Calculated properties

Crystal	Space group	Functional	Cell volume V [Å³]	Number of formula units Z
Bi4Se3S3	Pmn21	r2SCAN+rVV10	531.2	2